* Cr on Ga2AsP(110): r²SCAN with HSE06 band edges (remark: this method failed a lab check: a barrier's change between two contacts on one III–V crystal; this method failed a lab check: a barrier's change between two nitrides or other such compounds on Si or Ge) electron barrier 0.755 eV, hole barrier 1.05 eV
* Pt impurity at the Ni site of the NiGe(101)/Ge(111) heterointerface, incorporated dose: 1.79x10^14 at/cm2: r²SCAN (remark: an idealized interface; this method failed its lab check) electron barrier 0.22 eV, hole barrier 0.14 eV